DFT results

monoclinic Pb₃Sn₂GeTe₆ (C2/m, no. 12); r2SCAN+rVV10; ΔEf -0.3 eV atom⁻¹
Sr2Fe3O3Se2 (Pbam); DFT (r2SCAN); average self-force constant of Sr 96 N/m; average self-force constant of Fe 118 N/m; average self-force constant of O 128 N/m; average self-force constant of Se 102 N/m
rhombohedral CsBrF₂ (R-3m, no. 166); AM05; calculated direct gap Eg,dir 3.258 eV
NaIn3F6 (Fm-3m); DFT (r2SCAN); distance to the convex hull 56 meV per atom; energy of cohesion 3.79 eV atom⁻¹; crystal density 4.95 g/cm³
cubic MgNbOsGa (F-43m, no. 216); r2SCAN + spin-orbit coupling; hole-band spin splitting 19 meV; valence-band spin-splitting constant 0.40 eV Å; magnitude of the conduction-band spin splitting 0.00 meV; spin-splitting parameter α of the conduction band 0.06 eV Å
(100)-oriented cubic PtSnTe surface (P2₁3, no. 198), SnTe-terminated, with 2 Pt beneath; DFT (r2SCAN); calculated band gap energy at the crystal face 0.00 eV
monoclinic Y₂Zn₂Ga (C2/m, no. 12); DFT (r2SCAN); optical reflectivity R at 450 nm 43 %; optical reflectivity R at 550 nm 49 %; optical reflectivity R at 633 nm 55 %; optical reflectivity R at 650 nm 56 %
double perovskite Sr₂DyRuO₆; DFT (r2SCAN); u_rms(Ru) along a at 298 K 0.053 Å; rms vibrational amplitude of Ru in the b direction at 298 K 0.053 Å; rms displacement of Ru along c at 298 K 0.054 Å; u_rms(O) along a at 298 K 0.088 Å; rms vibrational amplitude of O in the b direction at 298 K 0.091 Å; rms displacement of O along c at 298 K 0.090 Å
rhombohedral Sc₄SeS₂ (R-3m, no. 166); DFT (r2SCAN); λ at the reflectance dip 420 nm; reflectance at the local minimum of the reflection spectrum 24 %
monoclinic Sn₂SiF₈ (C2/m, no. 12), conduction electrons; HSE06 + spin-orbit coupling; peak thermoelectric power factor per relaxation time at 300 K 20 ×10¹⁰ W/(m K² s); peak thermoelectric power factor per relaxation time at 600 K 33 ×10¹⁰ W/(m K² s); peak thermoelectric power factor per relaxation time at 900 K 41 ×10¹⁰ W/(m K² s)
Ag8SiS6 (Pna21); RPBE (remark: it relaxed far from the starting structure); ΔEf -0.2 eV atom⁻¹
orthorhombic NbV₂Ge (Ama2, no. 40); r2SCAN+D3(BJ); ΔEf -0.3 eV atom⁻¹
CsCrV2O7 (P2/c), at 300 K; r2SCAN+U; median free path ℓ of the phonons that carry heat 14 nm; median velocity of the phonons responsible for heat conduction 2.2 km s⁻¹; median relaxation time of heat-carrying phonons 8.2 ps
Cu2HfTe3 (C2/m); HSE06 + spin-orbit coupling; σ/τ (undoped, best-conducting axis, 300 K) 0.0016 ×10¹⁸ per Ω m s; σ/τ (undoped, best-conducting axis, 600 K) 0.21 ×10¹⁸ per Ω m s; σ/τ (undoped, best-conducting axis, 900 K) 1.3 ×10¹⁸ per Ω m s; intrinsic conductivity per relaxation time σ/τ at 300 K along the second most conductive axis 0.00033 ×10¹⁸ per Ω m s; intrinsic conductivity per relaxation time σ/τ at 600 K along the second most conductive axis 0.043 ×10¹⁸ per Ω m s; intrinsic conductivity per relaxation time σ/τ at 900 K along the second most conductive axis 0.28 ×10¹⁸ per Ω m s
BaZn(CO3)2 (R-3); DFT (r2SCAN); main component Vzz of the EFG tensor at Ba -0.84 ×10²¹ V/m²; η of the EFG at Ba 0.00; abs(CQ) for Ba 4.78 MHz; highest zero-field quadrupole resonance frequency of the Ba nuclei 2.39 MHz; main component Vzz of the EFG tensor at Zn 0.47 ×10²¹ V/m²; η of the EFG at Zn 0.00
trigonal K₄SeSO₆ (P3m1, no. 156); DFT (PBEsol); bulk elastic modulus 29 GPa
CaMg6VO8 (P4/mmm); r2SCAN+U; rms displacement of Ca along c at 298 K 0.062 Å; rms thermal displacement of Ca atoms normal to the c axis at 298 K 0.054 Å; rms displacement of Mg along c at 298 K 0.065 Å; rms thermal displacement of Mg atoms normal to the c axis at 298 K 0.071 Å; rms displacement of V along c at 298 K 0.058 Å; rms thermal displacement of V atoms normal to the c axis at 298 K 0.055 Å
orthorhombic CaPtSi (Pnma, no. 62); DFT (r2SCAN); second-order elastic constant C11 161 GPa; second-order elastic constant C12 73.1 GPa; second-order elastic constant C13 77.9 GPa; second-order elastic constant C22 187 GPa; second-order elastic constant C23 94.6 GPa; second-order elastic constant C33 158 GPa
monoclinic Rb₂NpCl₂F₄ (C2/m, no. 12); r2SCAN+rVV10; cell volume per atom 25 Å^3/atom
RbAuTe (Pmma), at 300 K; r2SCAN+rVV10; size of cubic forces relative to harmonic forces in per cent for classical thermal motion 26; four-phonon percentage of the total scattering rate of heat-carrying phonons 16; coherences' conductivity κC as a percentage of total lattice thermal conductivity 9
Co2Cu3Pd3 (Pmmm), 1 + 1 superlattice; HISS; electronic DOS in a window of about ±0.4 eV centered on the Fermi energy 0.203 states/eV per atom; spin polarization P close to the Fermi level -7.69 %; largest on-site spin moment 2.696 Bohr magnetons
TlIF (P21/c); r2SCAN+rVV10; mean Bader atomic volume of thallium 30.0 Å^3; mean Bader atomic volume of iodine 38.9 Å^3; mean Bader atomic volume of fluorine 15.0 Å^3
KCl (100)/Ba₂ZrS₄ (001) interface; r2SCAN+rVV10; work per unit area to separate the interface into two free surfaces 0.306 J/m^2; shortest interfacial contact distance 3.02 Å; interface dipole -0.413 eV
rhombohedral lithium hexachloroiridate(IV) (R-3, no. 148); hybrid DFT (HSE06) (remark: doubtful); calculated E_gap 0.9 eV
monoclinic NH₄Gd(C₂O₄)₂·H₂O (P2/c, no. 13); r2SCAN+rVV10; distance to the convex hull 41 meV per atom; energy of cohesion 5.19 eV atom⁻¹; crystal density 2.82 g/cm³
rhombohedral CaBi₂Se₄ (R-3m, no. 166); hybrid DFT (HSE06); electronic part of the relative permittivity (εel) 10.1; n 3.19; birefringence 0.574; sub-bandgap reflectance 0.273; electronic polarizability volume 35.6 Å³ per formula unit
SnAs3Te6 (P21/m); r2SCAN+rVV10; density of states at the Fermi level 0.28 per eV per atom
orthorhombic In₅As₃Se₃ (Pmm2, no. 25); r2SCAN+rVV10 shifted to the HSE06 gap; RI at 589 nm (along a) 3.17; n (E ∥ b, λ = 589 nm) 3.28; refractive index nc at 589 nm 3.30
hexagonal La₂CuAgSi₂ (P-6m2, no. 187); DFT (r2SCAN); abs(CQ) for Cu 44.3 MHz; highest zero-field quadrupole resonance frequency of the Cu nuclei 22.1 MHz; main component Vzz of the EFG tensor at Ag 22.2 ×10²¹ V/m²; η of the EFG at Ag 0.00
monoclinic InNHCl (Pm, no. 6); HSE06+D3; calculated E_gap 1.3 eV
monoclinic KNaScF₅ (C2/c, no. 15); DFT (r2SCAN); E(VB) − E(VB−1) 0.00 eV
Y2OS2 (P21/c), interstitial S; r2SCAN with HSE06 band edges (remark: further charges may be stable); ε(2+/0) − Ev 0.54 eV; Ec − ε(2+/0) 3.04 eV; ε(0/2−) − Ev 2.58 eV; Ec − ε(0/2−) 1.00 eV